NbMnNi6 in P4/mmm by r2SCAN → unscreened free-electron (Drude) plasma energy 3.16 eV, smallest eigenvalue of the unscreened plasma frequency tensor 2.52 eV, lowest plasmon energy 12.70 eV, percentage of solar radiation absorbed by an opaque slab 36 %, luminous transmittance T_lum for a 10 nm thin film 11 %, width of the photon-energy range with hyperbolic dispersion 0.00 eV